Simulation summary

Experimentally, NbO2 (I41/a) has an electron mass of 13 m_e. r2SCAN gives α-NbO2 an ab-plane effective electron mass of 2.5 m₀ and a c-axis electron effective mass of 4.9 m₀.
r2SCAN predicts that CaCrO4 (Cmcm, #63) has a c-axis electron effective mass of 1.6 m₀, an electron effective mass along [010] of 1.6 m₀ and an effective mass of electrons along the crystallographic a axis of 1.7 m₀.
r2SCAN+rVV10 gives K3BiAs6Se12 (P-3, #147) an ab-plane effective electron mass of 0.37 m₀ and a c-axis electron effective mass of 1.4 m₀.
r2SCAN+U predicts that Ruddlesden-Popper K3Mn2F7 has an ab-plane effective electron mass of 0.54 m₀ and a c-axis electron effective mass of 0.58 m₀.